Simulation summary

Formula & Symmetry & Method & Result \\
\hline
Rb2Ti2O5 & #12 & GGA-PBE & volume of the unit cell (18 atoms) 333.9 Å³ \\
TiMnIrRu & #216 & r²SCAN & unit cell volume 227.4 Å³; number of atoms in the cell 16 \\
FePt2Ni & #123 & optPBE-vdW & unit cell volume (4 atoms) 55.67 Å³ \\
FeP3N6 & #33 & r2SCAN+rVV10 & cell volume V (Z = 4) 441.6 Å³ \\
YInTe2 & #38 & r²SCAN & cell volume V 232.8 Å³; number of formula units Z 2 \\
Mn3TeO6 & #148 & PBE+U & unit cell volume (hexagonal axes, Z = 6) 757.8 Å³ \\
WGaF6 & #216 & PBEsol+SOC & unit-cell volume (Z = 4) 580.3 Å³ \\
MgCd5ZnTe7 & #160 & PET-OMAD-S (machine-learned potential) & volume of the conventional unit cell (hexagonal axes) 1395 Å³; number of atoms in the cell 42 \\
Li3Nd2Te12Se2 & #115 & vdW-DF3-opt2 & volume of the unit cell 548.5 Å³; number of formula units Z 1 \\
SrNi2Zn2 & #69 & r²SCAN & unit cell volume (Z = 4) 346.8 Å³; volume per atom 17.34 Å³ \\
CaBeSe2 & #43 & r²SCAN & volume of the unit cell (Z = 8) 711.4 Å³ \\
BiCuSe & #62 & r2SCAN+rVV10 & unit cell volume (12 atoms) 309.8 Å³ \\